{"compound": "fcc Ti", "method": "DFT-LDA", "unit cell volume [Å³]": 64.47, "number of atoms in the cell": 4}